Calculations on 2L-SnS2 with r²SCAN+rVV10 yield a normal stiffness of 44.3 GPa/nm, a shear stiffness of 15.6 GPa/nm and a gap between the layers' outermost nuclei of 3.05 Å.
Calculations on 2L-TaRhTe4 with r²SCAN+rVV10 yield a normal stiffness of 54.8 GPa/nm, a shear stiffness of 18.8 GPa/nm and a gap between the layers' outermost nuclei of 2.771 Å.
Calculations on 2L-YOCl with r²SCAN+rVV10 (remark: this method failed a lab check: normal stiffness) yield a normal stiffness of 42.3 GPa/nm.
With r²SCAN+rVV10, we obtain for 2L-TaPd2Te2 a normal stiffness of 46.6 GPa/nm, a shear stiffness of 14.3 GPa/nm and a gap between the layers' outermost nuclei of 3.300 Å.
With r²SCAN+rVV10, we obtain for 2L-ThLaTe6 a normal stiffness of 49.4 GPa/nm, a shear stiffness of 14.3 GPa/nm and a gap between the layers' outermost nuclei of 3.667 Å.